[r2SCAN] Sc3NiIn (P63/mmc): energy above hull = 89 meV/atom, cohesive energy = 4.21 eV/atom, states at Fermi level = 0.50 per eV per atom, unenhanced Sommerfeld coefficient = 5.85 mJ/(mol K²), density = 4.82 g/cm³
[r2SCAN] La5Pt2Si2 (#64): energy above hull = 48 meV/atom, cohesive energy = 5.41 eV/atom, states at Fermi level = 0.90 per eV per atom, unenhanced Sommerfeld coefficient = 19.08 mJ/(mol K²), density = 7.72 g/cm³, formation energy with spin-orbit coupling = -0.909 eV/atom
[r2SCAN] Co3Mn3S8 (#166): energy above hull = 46 meV/atom, cohesive energy = 4.11 eV/atom, states at Fermi level = 0.30 per eV per atom, unenhanced Sommerfeld coefficient = 9.8 mJ/(mol K²), density = 4.26 g/cm³
[PBEsol+DMFT] Ti5C2N3 (#71), ε_biax = -1.5% in the (001) plane: electronic heat capacity coefficient γ = 9.43 mJ/(mol K²)
[r2SCAN] Ba2Pd6InSi (#166): energy above hull = 30 meV/atom, cohesive energy = 4.24 eV/atom, states at Fermi level = 0.77 per eV per atom, unenhanced Sommerfeld coefficient = 18.1 mJ/(mol K²), density = 7.77 g/cm³
[r2SCAN] Ca3Ga2Ge2 (#71): energy above hull = 0.0 meV/atom, cohesive energy = 3.52 eV/atom, states at Fermi level = 0.24 per eV per atom, unenhanced Sommerfeld coefficient = 3.92 mJ/(mol K²), density = 4.01 g/cm³
[r2SCAN] TaNb4Pt (P21/m): energy above hull = 92 meV/atom, cohesive energy = 6.80 eV/atom, states at Fermi level = 0.80 per eV per atom, unenhanced Sommerfeld coefficient = 11.34 mJ/(mol K²), density = 11.93 g/cm³, formation energy with spin-orbit coupling = -0.243 eV/atom
[r2SCAN] TlPu2S6 (Immm): energy above hull = 0.0 meV/atom, cohesive energy = 4.28 eV/atom, states at Fermi level = 0.37 per eV per atom, unenhanced Sommerfeld coefficient = 7.92 mJ/(mol K²), density = 6.55 g/cm³, formation energy with spin-orbit coupling = -1.342 eV/atom